crystal, symmetry, system, functional, remark, result
orthorhombic In4S2SeTe3, #44, -, SOGGA, -, N(E) within ~0.4 eV of E_F 0.380 states/eV per atom
hexagonal BaPt4Al6, #187, "neutral Al(Pt) center (9-fold site), 33-atom simulation cell", HSE06 hybrid DFT, -, N(E) within ~0.4 eV of E_F 0.273 states/eV per atom
rhombohedral ScSnO2, #166, "neutral Sn(i) center, 28-atom simulation cell", r2SCAN meta-GGA, -, N(E) within ~0.4 eV of E_F 0.114 states/eV per atom
monoclinic YIrAgAl5, #12, under uniaxial strain of -2% in the [010] direction, r2SCAN meta-GGA, -, N(E) within ~0.4 eV of E_F 0.312 states/eV per atom; elastic strain energy 2.985 meV per atom; uniaxial tensile stress (negative in compression) -2.777 GPa
rhombohedral B2Al5As4Bi3, #160, under an applied pressure of 4 GPa, GGA-PBEsol, -, N(E) within ~0.4 eV of E_F 0.165 states/eV per atom
monoclinic ordered Ba0.5Sr0.5Bi5, #12, shear strain of +6.75% between the [010] and [100] directions, HSE06 hybrid DFT, -, N(E) within ~0.4 eV of E_F 0.446 states/eV per atom; shear component of the stress tensor 0.615 GPa
rhombohedral AgInSeS, #160, "superlattice, 1/1 stacking", WC, "doubtful: the average over energy may be far from the value at the Fermi level itself, and can even change the other way", N(E) within ~0.4 eV of E_F 0.338 states/eV per atom
tetragonal Mg2Pd9In, #123, "neutral V(Mg) center, 24-atom simulation cell", HSE06 hybrid DFT, -, N(E) within ~0.4 eV of E_F 0.643 states/eV per atom
trigonal Ni3AgCu4In4, #156, -, AM05, -, N(E) within ~0.4 eV of E_F 0.459 states/eV per atom
ZrNbWAl9, Fmm2, -, SG4, -, N(E) within ~0.4 eV of E_F 0.212 states/eV per atom
rhombohedral ordered Mo1.5W1.5Si, #155, -, MS2, -, N(E) within ~0.4 eV of E_F 0.441 states/eV per atom; formation energy referenced to the Pm-3n phases of Mo3Si and W3Si 6.115 meV per atom
Nb4Ru, C2/m, -, r2SCAN+D3(BJ), -, N(E) within ~0.4 eV of E_F 0.647 states/eV per atom